DFT results

With DFT (r2SCAN), we obtain for UFe2P2 in I4/mmm an unscreened plasma frequency of 3.52 eV, an RMS Fermi velocity of 3.05 ×10⁵ m/s, a ρ_0λ product of 13.5 ×10⁻¹⁶ Ω m², a minimum plasma frequency of 3.28 eV, an ω_p,max of 3.94 eV and a figure of merit ρλ along the optimal transport axis of 11.2 ×10⁻¹⁶ Ω m².
With DFT (r2SCAN), we obtain for CoPt3 in Pm-3m an unscreened plasma frequency of 6.43 eV, an RMS Fermi velocity of 5.41 ×10⁵ m/s, a ρ_0λ product of 7.16 ×10⁻¹⁶ Ω m² and a charge-current spin polarization P_j of 11 %.
With DFT (r2SCAN), we obtain for La2FeAl4Ge2 in I4/mmm an unscreened plasma frequency of 2.22 eV, an RMS Fermi velocity of 3.75 ×10⁵ m/s, a ρ_0λ product of 40.9 ×10⁻¹⁶ Ω m², a minimum plasma frequency of 1.52 eV, an ω_p,max of 2.50 eV and a figure of merit ρλ along the optimal transport axis of 33.8 ×10⁻¹⁶ Ω m².
Calculations on Ti13In3 in Amm2 with DFT (r2SCAN) yield an unscreened plasma frequency of 1.27 eV, an RMS Fermi velocity of 1.29 ×10⁵ m/s, a ρ_0λ product of 43.9 ×10⁻¹⁶ Ω m², a minimum plasma frequency of 1.16 eV, an ω_p,max of 1.35 eV and a figure of merit ρλ along the optimal transport axis of 40.6 ×10⁻¹⁶ Ω m².
Calculations on Ce2YbPdPt2Sn3 in Amm2 with DFT (r2SCAN) yield an unscreened plasma frequency of 1.56 eV, an RMS Fermi velocity of 1.35 ×10⁵ m/s, a ρ_0λ product of 38.0 ×10⁻¹⁶ Ω m², a minimum plasma frequency of 1.23 eV, an ω_p,max of 1.92 eV and a figure of merit ρλ along the optimal transport axis of 27.1 ×10⁻¹⁶ Ω m².
Calculations on Ru3Ir5 in I-4m2 with DFT (r2SCAN) yield an unscreened plasma frequency of 8.53 eV, an RMS Fermi velocity of 6.83 ×10⁵ m/s, a ρ_0λ product of 4.94 ×10⁻¹⁶ Ω m², a minimum plasma frequency of 7.97 eV, an ω_p,max of 8.80 eV and a figure of merit ρλ along the optimal transport axis of 4.60 ×10⁻¹⁶ Ω m².